| crystal | method | remark | result |
|---|---|---|---|
| ScAl3 (111) on TiGe2 (010) | r2SCAN+rVV10 | - | work of separation 2.23 J/m2; smallest cross-interface atomic separation 2.48 angstrom; work function of the film minus that of the substrate -0.31 eV |
| cubic CdSe (110) on SrBiO3 (10-1) | r2SCAN+rVV10 | - | work of separation 0.949 J/m2; smallest cross-interface atomic separation 2.22 angstrom; interface dipole potential step ΔV 1.78 eV |
| ZrOS (110) on Si (110) | r2SCAN+rVV10 | - | work of separation 1.61 J/m2; smallest cross-interface atomic separation 2.26 angstrom; interface dipole potential step ΔV -0.142 eV |
| I-42m Ag2ZnSnS4(110) on Pmn21 Cu2CdSiS4(010) | r2SCAN+rVV10 | - | work of separation 0.47 J/m2; smallest cross-interface atomic separation 2.27 angstrom; interface dipole potential step ΔV 0.25 eV |
| Fm-3m GeTe(111) on P63/mmc Li3P(0001) | r2SCAN+rVV10 | - | work of separation 0.808 J/m2; smallest cross-interface atomic separation 2.38 angstrom; interface dipole potential step ΔV 1.82 eV |
| LuPd (100) on ZrS (001) | r2SCAN+rVV10 | - | work of separation 1.66 J/m2; smallest cross-interface atomic separation 2.59 angstrom; work function of the film minus that of the substrate 0.32 eV |
| BaO (100) on ZnSnP2 (110), fit 2 | r2SCAN+rVV10 | - | work of separation 0.727 J/m2; smallest cross-interface atomic separation 2.00 angstrom; interface dipole potential step ΔV -2.18 eV |
| PaAs (100) on BaCu2O2 (001) | r2SCAN+rVV10 | this method failed a lab check: work of separation | work of separation 2.04 J/m2 |
| TaP (101) on BaZnO2 (10-10) | r2SCAN+rVV10 | this method failed a lab check: work of separation | work of separation 2.23 J/m2 |
| RbTmO2 (0001) on GaAs (100) | r2SCAN+rVV10 | - | work of separation 0.318 J/m2; smallest cross-interface atomic separation 3.70 angstrom; interface dipole potential step ΔV -2.41 eV |
| TiB2 (10-11) on InPS4 (100) | r2SCAN+rVV10 | this method failed a lab check: work of separation | work of separation 1.45 J/m2 |
| CsS (010) on ZnCN2 (110) | r2SCAN+rVV10 | - | work of separation 0.47 J/m2; smallest cross-interface atomic separation 2.27 angstrom; interface dipole potential step ΔV -0.22 eV |